formula	symmetry	functional	result
diamond cubic Si	-	rSCAN	conventional cell volume (8 atoms) 160.6 Å³; volume per atom 20.07 Å³
C2H7Cl2MnNO2	C2/c	r2SCAN+U+rVV10	volume of the unit cell 1332 Å³; number of atoms in the cell 120
Ca2CrVO6 (calcium chromium vanadium oxide)	P21/c	DFT (PBE)	unit cell volume 215.6 Å³; number of formula units Z 2
intermetallic Ta5W6Mo	Immm	DFT (r2SCAN)	volume of the conventional unit cell 398.4 Å³; number of formula units Z 2; volume per atom 16.60 Å³